DFT results

With r2SCAN+rVV10, we obtain for K3NaW2Tc2O12 (space group I-42d) a volume of the unit cell of 948.8 Å³ and a number of atoms in the cell of 80.
Calculations on orthorhombic Ga (space group No. 63) with r2SCAN yield a unit cell volume of 72.57 Å³, a number of atoms in the cell of 4 and a volume per atom of 18.14 Å³.
Calculations on GdMnCo4 (space group F-43m) with OFR2 (remark: not the ground state) yield a cell volume V of 324.0 Å³, a number of formula units Z of 4 and a volume per atom of 13.50 Å³.
With r2SCAN, we obtain for rhombohedral MoO₂F₂ (space group No. 155) a volume of the unit cell (hexagonal axes) of 763.2 Å³, a number of atoms in the cell of 45 and a volume per atom of 16.96 Å³.
With EAM (force field), we obtain for FePd2Ni6 (space group C2/m) a unit cell volume (18 atoms) of 215.6 Å³ and a volume per atom of 11.98 Å³.
Calculations on UGe3 (space group Pm-3m) with r2SCAN yield a volume of the conventional unit cell (4 atoms) of 73.13 Å³.
With r2SCAN+rVV10, we obtain for monoclinic Li₈B₂N₄(CN₂) (space group No. 12) a cell volume V of 326.7 Å³ and a number of formula units Z of 2.
Calculations on orthorhombic YThNi₄B₄C₂ (space group No. 65) with r2SCAN yield a unit cell volume (Z = 2) of 267.2 Å³ and a volume per atom of 11.13 Å³.
With PBEsol, we obtain for cubic V₃Si a volume of the unit cell (8 atoms) of 100.6 Å³.
Calculations on hexagonal Y₂ZnO₃S (space group No. 186) with r2SCAN yield a unit-cell volume of 217.4 Å³ and a number of formula units Z of 2.
With MACE-MPA-0 (machine-learned potential), we obtain for MgZnIn4Se8 (space group R3m) a cell volume V (hexagonal axes) of 1106 Å³ and a number of atoms in the cell of 42.
With MACE-MPA-0 (machine-learned potential), we obtain for tetragonal FeCoPd₂As₂ (space group No. 115) a cell volume V (6 atoms) of 83.92 Å³.
Calculations on KYO2 (space group R-3m) with MACE-MPA-0 (machine-learned potential) yield a unit cell volume (hexagonal axes) of 199.6 Å³ and a number of atoms in the cell of 12.
Calculations on monoclinic Si₄BiAs₅ (space group No. 8) with r2SCAN+rVV10 yield a cell volume V (Z = 2) of 504.8 Å³.
With WC, we obtain for rhombohedral Cd₄ZnTe₅ (space group No. 160) a unit cell volume (hexagonal axes) of 979.1 Å³ and a number of formula units Z of 3.
With PBEsol, we obtain for monoclinic CuCd₂GaS₄ (space group No. 8) a unit cell volume (Z = 2) of 341.3 Å³.
Calculations on monoclinic YAuH₂O₄ (space group No. 6) with PBE yield a unit cell volume (Z = 1) of 89.08 Å³ and a volume per atom of 11.13 Å³.
Calculations on rhombohedral NaHoSe₂ (space group No. 166) with r2SCAN+rVV10 yield a volume of the conventional unit cell (hexagonal axes) of 297.4 Å³ and a number of formula units Z of 3.
Calculations on orthorhombic ordered Sn₀.₂₅Ge₀.₂₅Si₀.₅O₂ (space group No. 44) with PBEsol yield a unit cell volume (24 atoms) of 224.1 Å³ and a volume per atom of 9.337 Å³.
Calculations on tetragonal ZrAgCd₂ (space group No. 123) with TM yield a unit cell volume of 79.85 Å³, a number of atoms in the cell of 4 and a volume per atom of 19.96 Å³.
Calculations on NaCl-type LaSe with PBE+D3(BJ) yield a cell volume V of 219.9 Å³, a number of formula units Z of 4 and a volume per atom of 27.49 Å³.
Calculations on orthorhombic MnNi₄Ir (space group No. 65) with r2SCAN yield a cell volume of 139.9 Å³ and a number of formula units Z of 2.
With HSE06, we obtain for orthorhombic CsGeBr₃ (space group No. 62) a unit cell volume (Z = 4) of 711.8 Å³.
Calculations on tetragonal SrCu₂In₂ (space group No. 139) with r2SCAN yield a unit cell volume (Z = 2) of 220.4 Å³.